Calculated properties

According to DFT (r2SCAN), Ag6Ba12Ca [Im-3, cubic] has a quadrupole asymmetry parameter for silver of 0.01.
At the RPA@r2SCAN level, KORb [F-43m, cubic] shows a formation energy of -1.2 eV atom⁻¹.
At the hybrid DFT (HSE06) level, the BaGa4O7(0001) surface [P63/m, hexagonal] (top layer BaO, then Ga, from the bulk band edges) shows a surface ionization potential (IP) of 5.3 eV.
According to DFT (r2SCAN), Fe3GaGe2 [P6/mmm, hexagonal] has a bulk modulus of 128 GPa.
At the r2SCAN+rVV10 level, CoCuNiS4Sn [P2, monoclinic] shows a computed direct band gap of 0.45 eV.
At the DFT (LDA) level, ZnPo [P63mc] (+3% biaxial strain in the (0001) plane, other dimensions held) shows an E_strain of 17.71 meV/atom and a mean in-plane stress σ∥ (positive = tensile) of 2.897 GPa.
According to DFT (r2SCAN), FNU [P4/nmm, tetragonal] has an energy above the convex hull of 0.0 meV/atom, an E_coh per atom of 6.48 eV atom⁻¹, a mass density of 10.2 g/cm3 and a heat of formation with spin-orbit effects included of -2.775 eV atom⁻¹. In the lab, FNU (tetragonal) shows a density of 10.01 g/cm³ (powder, X-ray density).
According to hybrid DFT (HSE06), Ti on Ge's site in Ge4Se3S [P-1] (site 2i at 0.24 0.62 0.62) (remark: further charges may be stable) has a (+1/0) thermodynamic transition level above the valence band edge of 0.62 eV, a (+1/0) thermodynamic transition level below the conduction band edge of 0.85 eV, a (0/-2) thermodynamic transition level above the valence band edge of 1.41 eV and a (0/-2) thermodynamic transition level below the conduction band edge of 0.06 eV.
At the DFT (r2SCAN) level, InNi2Sr2 [Immm, orthorhombic] shows a bare conduction-electron plasma energy Ep of 3.51 eV, a minimum unscreened ħω_p over polarizations of 2.05 eV, a first (lowest) plasmon energy of 10.89 eV, a plasmonic quality factor −ε1/ε2 at 633 nm of 0.28, a fraction of incident sunlight absorbed by an opaque specimen of 42 % and a T_lum (film thickness 10 nm) of 32 %.
At the DFT (r2SCAN) level, AlBaSiZn2 [Imm2, orthorhombic] shows an elastic shear modulus of 43.3 GPa, a Young's modulus E of 104 GPa, a Poisson's coefficient ν of 0.21, a mass density of 5.05 g/cm3, a bulk modulus of 59.1 GPa and a universal anisotropy factor AU of 0.46.
According to hybrid DFT (HSE06), NiPRh [F-43m, cubic] has a computed VBM–CBM gap of 0.0 eV.
According to DFT (r2SCAN), osmium disilicide [P4/mmm, tetragonal] has a lowest optical phonon frequency at Γ (imaginary shown as negative) of 179.4 cm^-1.
At the HSEsol level, C3NSc5 [P63mc, hexagonal] shows a computed VBM–CBM gap of 0.6 eV.
At the HISS level, the (11-20) surface of CdGa2HfO6 [P-3m1] (5.1 Å film) (remark: doubtful: it includes the strain energy of another functional's geometry) shows an E_surf of 1.0 J m-2.
At the DFT (r2SCAN) level, AlCaPt2 [Pmmn, orthorhombic] shows a 3d-projected local density of states at the Fermi level per eV per calcium atom of 0.15, a 5d-projected local density of states at the Fermi level per eV per platinum atom of 0.15 and a 3p-projected local density of states at the Fermi level per eV per aluminum atom of 0.36.
According to r2SCAN+rVV10 with HSE06 band edges, a vacant hydrogen site in C6H5Cl2NaO4S [P21/c, monoclinic] (Wyckoff position 4e at (0.26, 0.67, 0.75)) has a zero-phonon line for hole capture in charge state -1 of 3.22 eV, a reorganization energy for hole capture by the q = -1 defect of 0.71 eV, an average phonon energy for hole capture in charge state -1 of 98 meV, a Huang–Rhys factor S (lower bound, hole capture, q = -1) of 7.2, a ΔEb (classical, nonradiative hole capture, q = -1) of 2.23 eV and a luminescence band maximum for radiative capture of a hole by the defect with charge -1 of 2.51 eV.